Q: What does MACE-MPA-0 (machine-learned potential) give for Ag$_2$Au in R$\bar{3}$m?
A: The volume is 18.0 Å³ per atom.